DFT results

| compound | symmetry | theory | L* (CIELAB colour) | CIE 1976 a* coordinate | CIE b* | C* |
|---|---|---|---|---|---|---|
| monoclinic PtGeSe | P2$_{1}$/c | r2SCAN | 77 | 0.00 | 0.00 | 0.00 |
| monoclinic Cs$_{2}$BH$_{4}$ | P2$_{1}$/m | r2SCAN+rVV10 | 30 | 21 | 36 | 42 |
| orthorhombic La$_{2}$NiSi | Amm2 | r2SCAN | 79 | -1 | 6 | 7 |
| Ca5PdPt2 | I4/mcm | r2SCAN | 76 | 6 | 6 | 9 |
| PdRh2Te6 | C2/m | r2SCAN+rVV10 | 80 | -1 | 0.00 | 1 |
| trigonal Y$_{2}$MgPd$_{3}$ | P-3m1 | r2SCAN | 79 | 8 | 23 | 24 |
| monoclinic GaAlBi | P2$_{1}$/m | r2SCAN | 88 | 3 | 2 | 4 |
| monoclinic La$_{2}$IrCu$_{2}$ | C2/m | r2SCAN | 76 | 1 | 1 | 2 |
| tetragonal Ca$_{2}$CuAl$_{7}$ | P-4m2 | r2SCAN | 82 | 1 | -4 | 4 |
| monoclinic AgPd$_{2}$AuO$_{4}$ | P2/m | r2SCAN | 68 | 6 | 10 | 12 |
| cubic GdRh$_{2}$ | Fd-3m | r2SCAN | 84 | 4 | 3 | 5 |
| BaPdP2 | Amm2 | r2SCAN+rVV10 | 64 | -5 | 5 | 7 |
| monoclinic PdPt$_{2}$Ge$_{4}$ | C2/m | r2SCAN | 80 | -1 | 7 | 7 |
| AuBiSb2 | C2/m | r2SCAN+rVV10 | 93 | 0.00 | 1 | 1 |
| hexagonal Y$_{3}$PtGa$_{3}$Sn$_{2}$ | P-62m | r2SCAN | 79 | -3 | 3 | 4 |
| tetragonal ZrCuGeP | P4/nmm | r2SCAN | 75 | -1 | 2 | 2 |
| tetragonal AgAu$_{2}$SiTe$_{4}$ | I-42m | r2SCAN+rVV10 | 60 | 1 | -5 | 5 |
| tetragonal Nb$_{2}$RuAu | I4/mmm | r2SCAN | 84 | -2 | 4 | 5 |
| orthorhombic LaCuGa$_{4}$ | Cmcm | r2SCAN | 85 | 0.00 | 3 | 3 |
| trigonal Hf$_{2}$Zr$_{3}$N$_{4}$ | P-3m1 | r2SCAN | 78 | 2 | 11 | 12 |
| YZn2Ga | Amm2 | r2SCAN | 80 | -1 | -1 | 1 |
| Ca2Rh3Si | P63/mmc | r2SCAN | 80 | -3 | 4 | 5 |
| orthorhombic ordered YGe$_{0.25}$Si$_{0.75}$ | Pmm2 | r2SCAN | 70 | 2 | -4 | 4 |
| tetragonal Zr$_{4}$FeRh | I422 | r2SCAN | 81 | 1 | 5 | 5 |